Compound, Method, Result
"ruthenium(10-10) [P63/mmc]/strontium oxide (100) [Fm-3m] interface, lattice match 2", r2SCAN+rVV10, shortest distance across 2.05 Å; interface dipole 2.87 eV
P63/mmc BN(0001) on P41212 SiO2(101), r2SCAN+rVV10, shortest distance across 1.49 Å; interface dipole -2.58 eV
diplatinum silicide (112) [I4/mmm]/cobalt aluminate (110) [Fd-3m] interface, r2SCAN+rVV10, shortest distance across 1.73 Å; interface dipole 0.85 eV
Ti2AlN(0001) [P63/mmc]/barium magnesium tungstate (111) [Fm-3m] interface, r2SCAN+rVV10, shortest distance across 2.02 Å; interface dipole 3.98 eV
YbHg(100) [Pm-3m]/rhodium(III) oxide (100) [Pbcn] interface, r2SCAN+rVV10, shortest distance across 2.14 Å; interface dipole -1.45 eV
magnesium(0001) [P63/mmc]/SrSi6N8(010) [Imm2] interface, r2SCAN+rVV10, shortest distance across 2.06 Å; interface dipole -0.569 eV
tantalum tetratelluride (100) [P4/mcc]/actinium bromide (11-20) [P63/m] interface, r2SCAN+rVV10, shortest distance across 3.40 Å; interface dipole 0.17 eV
copper disulfide (100) [Pa-3]/SrMg2Bi2(0001) [P-3m1] interface, r2SCAN+rVV10, shortest distance across 2.49 Å
Pm-3m Ti3AlN(111) on C2/c SnNb2O6(100), r2SCAN+rVV10, shortest distance across 2.00 Å; interface dipole 0.97 eV
aluminum(111) [Fm-3m]/silicon nitride (0001) [P63/m] interface, r2SCAN+rVV10, shortest distance across 1.90 Å; interface dipole -0.619 eV
Ta5B6(010) [Cmmm]/silicon carbide (110) [F-43m] interface, r2SCAN+rVV10, shortest distance across 1.60 Å
dinickel boride (110) [I4/mcm]/molybdenum trioxide (100) [Pnma] interface, r2SCAN+rVV10, shortest distance across 1.90 Å; interface dipole -1.81 eV
C2/m Ti8Se3(001) on F-43m SiGe(110), r2SCAN+rVV10, shortest distance across 2.49 Å; interface dipole -1.19 eV
P63/m Ti3Se4(10-10) on P63mc AlN(11-20), r2SCAN+rVV10, shortest distance across 1.97 Å; interface dipole -0.0907 eV
"silica(001) [P41212]/zirconia(110) [Pca21] interface, lattice match 2", r2SCAN+rVV10, shortest distance across 1.61 Å
rhodium silicide (100) [P213]/magnesium oxide (100) [Fm-3m] interface, r2SCAN+rVV10, shortest distance across 1.82 Å; interface dipole 1.99 eV
dysprosium(10-10) [P63/mmc]/Ba2ZrS4(001) [I4/mmm] interface, r2SCAN+rVV10, shortest distance across 2.64 Å; interface dipole 1.21 eV
P63/mmc Mg(10-11) on Pnma YF3(010), r2SCAN+rVV10, shortest distance across 2.06 Å; interface dipole 0.954 eV
trimolybdenum silicide (100) [Pm-3n]/manganese(II) fluoride (100) [P42/mnm] interface, r2SCAN+rVV10, shortest distance across 2.08 Å; interface dipole -1.41 eV
tantalum diboride (10-11) [P6/mmm]/ScNiSb(110) [F-43m] interface, r2SCAN+rVV10, shortest distance across 2.08 Å; interface dipole 0.67 eV
Nb5B6(010) [Cmmm]/lithium hexafluorozirconate (10-11) [P-31m] interface, r2SCAN+rVV10, shortest distance across 2.03 Å; interface dipole -0.07 eV
F-43m ZnSe(100) on I-42d SiO2(110), r2SCAN+rVV10, shortest distance across 1.84 Å
Cu6Sn5(001) [C2/c]/tantalum dioxide (110) [P42/mnm] interface, r2SCAN+rVV10, shortest distance across 1.93 Å; contact potential 0.86 eV
nickel germanide (001) [Pnma]/antimony telluride (0001) [R-3m] interface, r2SCAN+rVV10, shortest distance across 2.66 Å; interface dipole 0.23 eV
Nb2Se(001) [C2/m]/hafnium oxide (110) [Pca21] interface, r2SCAN+rVV10, shortest distance across 2.09 Å; interface dipole 0.502 eV
MgPd(110) [Pm-3m]/bismuth metasilicate (110) [Cmc21] interface, r2SCAN+rVV10, shortest distance across 1.97 Å; interface dipole 1.71 eV
ScPd3(111) [Pm-3m]/bismuth selenide (0001) [R-3m] interface, r2SCAN+rVV10, shortest distance across 2.51 Å; interface dipole -0.112 eV
thorium monophosphide (100) [Fm-3m]/aluminum phosphide (110) [F-43m] interface, r2SCAN+rVV10, shortest distance across 2.62 Å; interface dipole -1.76 eV
Fd-3m LaRh2(100) on P63mc ZnO(11-20), r2SCAN+rVV10, shortest distance across 2.31 Å; interface dipole -1.97 eV
P4/mmm MnPd(001) on Fm-3m CaS(100), r2SCAN+rVV10, shortest distance across 2.80 Å; interface dipole 1.59 eV
P63/mmc Nd(0001) on R-3m RbYS2(10-14), r2SCAN+rVV10, shortest distance across 2.82 Å; interface dipole 1.07 eV
Cmcm ZrSi(010) on I4/mmm Ba2ZnN2(001), r2SCAN+rVV10, shortest distance across 3.42 Å; interface dipole 2.49 eV